We ran r2SCAN meta-GGA on Pt6Cu8SnPb (P-1) (-0.5% biaxial strain in the (001) plane) and found that its longest distance from Pt to its first shell of neighbours is 2.856 Å and its strain normal to the (001) plane is 0.555 %.